Calculated properties

Compound  Space group  System  Theory  Result
α-Al2O3  R-3c  Ga on Al's site  hybrid DFT (HSE06)  metastable (0/−) CTL above the VBM 7.80 eV; metastable (0/−) CTL below the CBM 0.31 eV
orthorhombic Ca2(PO4)Br  Pbcm  -  DFT (r2SCAN)  effective mass of electrons along the crystallographic b axis 0.45 m₀; effective mass of electrons along the crystallographic a axis 0.51 m₀; electron effective mass along the c axis 0.59 m₀
monoclinic SrMg3Pd  P21/m  -  DFT (r2SCAN)  Sr 4d contribution to N(E_F) in states per eV per Sr atom 0.70; Pd 4d contribution to N(E_F) in states per eV per Pd atom 0.11
tetragonal Hf2FeNiBi2  I-42d  -  DFT (r2SCAN)  avg. on-site spring constant k of Hf 169 N/m; avg. on-site spring constant k of Fe 184 N/m; avg. on-site spring constant k of Ni 137 N/m; avg. on-site spring constant k of Bi 186 N/m
monoclinic CaBeTeO5  C2/c  -  r²SCAN shifted to the HSE06 gap  static refractive index n(0) 1.82; electronic dielectric constant 3.30; n at 589 nm 1.84; double refraction at long wavelengths 0.052; optical birefringence at 589 nm 0.057; ν_d 47
rhombohedral Tl4La3InS8  R-3m  -  r²SCAN+rVV10  calculated band gap 0.26 eV
orthorhombic TbCo2In  Pmma  -  DFT (r2SCAN)  In-site V_zz 4.80 ×10²¹ V/m²; asymmetry parameter η of the In EFG tensor 0.18; absolute value of eQV_zz/h at the indium nucleus 89.6 MHz; highest-frequency In NQR line 14.9 MHz
Sc6Ag5  Immm  -  DFT (r2SCAN)  mean atomic volume 21.0 Å^3/atom
YNiGa4  Cmcm  -  DFT (r2SCAN)  gallium 4p occupation number per atom 2.1; barycentre of the filled part of the Ga 4p band referenced to the Fermi energy -3.77 eV
interface of AlAsSb (Sb fraction 0.625) with aluminum antimonide (substrate: GaSb(001))  -  -  HSE06 + SOC  E_c(AlSb) - E_c(AlAs0.375Sb0.625) 0.271 eV; E_v(AlAs0.375Sb0.625) - E_v(AlSb) -0.142 eV; calculated band gap E_g of AlAs0.375Sb0.625 1.326 eV; calculated band gap E_g of AlSb 1.456 eV
orthorhombic ZnV3O8  Iba2  -  r²SCAN+U  ΔE_f -2.27 eV per atom
rhombohedral MgZrO3  R-3  -  DFT (r2SCAN)  low-frequency dielectric constant 15.2